Within DFT (r2SCAN), YBiAl2O6 (Pmc21, orthorhombic) is found to have a total spin moment of 0.00 μB per formula unit.

YZn3N3 (P63/mmc, hexagonal) was studied in hybrid DFT (HSE06), where its total spin moment equals 0.00 μB per formula unit.

B2 YAu (Pm-3m, cubic) was studied in DFT (r2SCAN), where its total spin moment equals 0.00 μB per formula unit.

Eu2Be2SiO7 (P-421m, tetragonal) was studied in DFT (r2SCAN), where its total spin moment equals 12.0 μB per formula unit.

Within optB86b-vdW, WMo2Te6 (Cmcm, orthorhombic) is found to have a total spin moment of 0.00 μB per formula unit.

La2PdPtBi2 (P3m1, trigonal) was studied in hybrid DFT (HSE06), where its total spin moment equals 0.00 μB per formula unit.

Within DFT (r2SCAN), MgIn2 (I4/mmm, tetragonal) is found to have a total spin moment of 0.00 μB per formula unit.

Within hybrid DFT (HSE06), MgCdSi2P4 (I-4, tetragonal) is found to have a total spin moment of 0.00 μB per formula unit.

LaMn2Ag3 (P6/mmm, hexagonal) was studied in revPBE (remark: another spin order may be lower), where its total spin moment equals 7.19 μB per formula unit.

NaV2SiO6 (C2, monoclinic) was studied in r2SCAN+U, where its total spin moment equals 3.0 μB per formula unit.

CrCu4In (F-43m, cubic) was studied in DFT-PBEsol (remark: another spin order may be lower), where its total spin moment equals 3.60 μB per formula unit.

Within DFT-PBE, Ba2Si (P63/mmc) is found to have a total spin moment of 0.00 μB per formula unit.

Within rSCAN, VSiCSn (P3m1, trigonal) (remark: another spin order may be lower) is found to have a total spin moment of 3.38 μB per formula unit.

Within DFT (r2SCAN), GdAgO2 (P63/mmc, hexagonal) (remark: other calculations of this phase find no net moment) is found to have a total spin moment of 7.0 μB per formula unit.

Within DFT (LDA), K2NiCoH6 (P-3m1, trigonal) is found to have a total spin moment of 0.33 μB per formula unit.

Within r2SCAN+rVV10, K3LiTi4O10 (Cmcm, orthorhombic) is found to have a total spin moment of 0.00 μB per formula unit.

Na2CaPbO4 (P2/m, monoclinic) was studied in DFT-PBEsol, where its total spin moment equals 0.00 μB per formula unit.

Within DFT (r2SCAN), ScCuIn2 (I4/mmm) is found to have a total spin moment of 0.00 μB per formula unit.

Within HSEsol, CsInI4 (I41/a, tetragonal) is found to have a total spin moment of 0.00 μB per formula unit.

Within DFT (r2SCAN), Tl2PdFeF7 (Imma, orthorhombic) (remark: another spin order may be lower) is found to have a total spin moment of 3.00 μB per formula unit.

NaCoIO6 (P312) was studied in r2SCAN+U (remark: the magnetic order is undecided), where its total spin moment equals 1.00 μB per formula unit.

Within r2SCAN+U, Ni2PdNpO8 (Cmmm) is found to have a total spin moment of 5.00 μB per formula unit.

Within rVV10, Cu2SnSiO6 (Pmm2) (remark: not the ground state) is found to have a total spin moment of 1.98 μB per formula unit.

Within DFT-PBE, Fe3CoB4 (Imm2, orthorhombic) (remark: another spin order may be lower) is found to have a total spin moment of 4.30 μB per formula unit.